NaNb6O15F in Amm2 / DFT-r2SCAN / energy above the hull (EAH) 54 meV/atom / atomisation energy per atom 6.47 eV per atom / density 4.70 g/cm^3
La2Ta2O5Se2 in I4/mmm / DFT-r2SCAN / d(log moment)/d(log volume) 1.35 / bulk modulus under hydrostatic loading 103 GPa
CrRhAs2 in Pmc2_1 / DFT-r2SCAN / shortest Cr–As distance 2.45 Å / shortest Rh–As distance 2.47 Å
SnTe3O8 in Ia-3, carbon substituting for oxygen (C(O)), 16c position, (x, y, z) = (0.17, 0.17, 0.17) / r2SCAN with HSE06 band edges (remark: further charges may be stable) / emission bandwidth at 300 K for hole capture by a center of charge -2 0.64 eV